Simulation summary

| Formula | Space group | Case | Theory | Result | experimental value |
|---|---|---|---|---|---|
| SrRu2O6 | P-31m | -1.5% biaxial strain in the (0001) plane | LDA | lowest zone-center optical phonon frequency (negative if imaginary) 103.2 cm⁻¹ | - |
| CH2N4 | P1 | - | PET-OMAD-S+D3(BJ) (machine-learned potential) | lowest zone-center optical phonon frequency (negative if imaginary) 131.8 cm⁻¹ | - |
| Hf3Pt2Au | P4/mmm | - | HSE06 | lowest zone-center optical phonon frequency (negative if imaginary) 32.04 cm⁻¹ | - |
| LuHfZr2 | Cmmm | - | PET-MAD-S 1.6 (machine-learned potential) | lowest zone-center optical phonon frequency (negative if imaginary) 47.19 cm⁻¹ | - |
| Mg4ZnCd3Hg4 | P-43m | - | PET-OMAD-S (machine-learned potential) | lowest zone-center optical phonon frequency (negative if imaginary) 10.80 cm⁻¹ | - |
| Al4CO4 | Cmc21 | +1% biaxial strain in the (001) plane, other dimensions held | r2SCAN+D3(BJ)-ATM | lowest zone-center optical phonon frequency (negative if imaginary) 160.4 cm⁻¹; ⟨ε∞⟩ 3.152; orientationally averaged refractive index in the long-wavelength limit 1.775 | unstrained Al4CO4 (orthorhombic): refractive index 1.985 (at 589 nm, least principal value) |
| InGa5Bi6 | P3m1 | 2 GPa | r²SCAN | lowest zone-center optical phonon frequency (negative if imaginary) 19.22 cm⁻¹ | - |
| ordered Bi2Te2Se0.5S0.5 | P2/m | constrained to the Sn4Te4SeS lattice | LDA | lowest zone-center optical phonon frequency (negative if imaginary) 48.41 cm⁻¹ | - |
| ScGaAlN3 | P3m1 | - | GGA-PBEsol | lowest zone-center optical phonon frequency (negative if imaginary) 136.5 cm⁻¹; ⟨ε∞⟩ 7.974; orientationally averaged refractive index in the long-wavelength limit 2.824 | - |
| FrK3Cl4 | Cmmm | - | HSE06 | lowest zone-center optical phonon frequency (negative if imaginary) 41.98 cm⁻¹ | - |
| Ta4NbW | C2/m | under biaxial strain of -1.6% in the (010) plane | PET-OMAD-S (machine-learned potential) | lowest zone-center optical phonon frequency (negative if imaginary) 95.27 cm⁻¹ | - |
| CsK2BiF6 | R3 | constrained to the CsRb2BiF6 lattice | r²SCAN | lowest zone-center optical phonon frequency (negative if imaginary) 46.91 cm⁻¹ | - |
| Ba3LaO4 | C2/m | under biaxial strain of -1.5% in the (001) plane | r²SCAN | lowest zone-center optical phonon frequency (negative if imaginary) 78.71 cm⁻¹ | - |
| In3AlN3P | P3m1 | - | GGA-PBEsol | lowest zone-center optical phonon frequency (negative if imaginary) 55.52 cm⁻¹ | - |
| Cd3Hg3Se2Te4 | Cm | - | Stillinger-Weber (force field) | lowest zone-center optical phonon frequency (negative if imaginary) 40.52 cm⁻¹ | - |
| PbAs2Te4 | R-3m | - | LDA | lowest zone-center optical phonon frequency (negative if imaginary) 43.97 cm⁻¹ | - |